{"formula": "rocksalt CZr", "xc": "PBE", "unit cell volume [Å³]": 103.9, "number of atoms in the cell": 8, "volume per atom [Å³]": 12.99}
{"formula": "K2Pb7", "sg": "P-3m1, #164", "xc": "PET-OMAD-S (machine-learned potential)", "remark": "doubtful: it relaxed to a cell whose proportions differ from the given one's by over 8%", "unit cell volume [Å³]": 310.0, "number of formula units Z": 1, "volume per atom [Å³]": 34.44}
{"formula": "Nb3Ta4Mo", "sg": "P4/mmm", "xc": "r2SCAN", "unit cell volume [Å³]": 141.3, "number of formula units Z": 1}
{"formula": "Hf3Ta5N8", "sg": "Pmm2", "xc": "PET-OMat-S (machine-learned potential)", "unit cell volume [Å³]": 176.8, "number of atoms in the cell": 16}
{"formula": "AsGa3P2", "sg": "Immm, #71", "xc": "mBEEF", "unit cell volume (Z = 2) [Å³]": 207.8}
{"formula": "Mg5Rh2", "sg": "P63/mmc", "xc": "PBEsol", "unit cell volume (Z = 4) [Å³]": 502.3}
{"formula": "AgIrNi6", "sg": "P4/mmm, #123", "xc": "r2SCAN", "remark": "doubtful", "unit cell volume (8 atoms) [Å³]": 95.32}
{"formula": "HfO8Zr3", "sg": "Amm2, #38", "xc": "PBE", "unit cell volume [Å³]": 275.8, "number of formula units Z": 2}
{"formula": "rocksalt CV", "xc": "PBE", "unit cell volume (Z = 4) [Å³]": 71.69, "volume per atom [Å³]": 8.961}
{"formula": "LiRh4Sb4V3", "sg": "P-43m, #215", "xc": "r2SCAN", "unit cell volume [Å³]": 219.4, "number of atoms in the cell": 12, "volume per atom [Å³]": 18.28}
{"formula": "F8MnNi", "sg": "Pmmn, #59", "xc": "r2SCAN+rVV10", "unit cell volume (Z = 2) [Å³]": 215.8, "volume per atom [Å³]": 10.79}
{"formula": "KNaO", "sg": "Cmmm, #65", "xc": "optB88-vdW", "unit cell volume (Z = 4) [Å³]": 251.5, "volume per atom [Å³]": 20.96}
{"formula": "AlGaN2", "sg": "P3m1, #156", "xc": "PBEsol", "unit cell volume [Å³]": 43.68, "number of formula units Z": 1}
{"formula": "GaAl3N4", "sg": "P3m1", "xc": "revPBE", "unit cell volume [Å³]": 88.57, "number of formula units Z": 1, "volume per atom [Å³]": 11.07}
{"formula": "P2Ru", "sg": "Immm, #71", "xc": "PBE", "unit cell volume (6 atoms) [Å³]": 90.20}
{"formula": "GaScSr", "sg": "P4/nmm, #129", "xc": "GAM", "remark": "doubtful: it relaxed to a cell whose proportions differ from the given one's by over 8%", "unit cell volume (Z = 2) [Å³]": 178.3}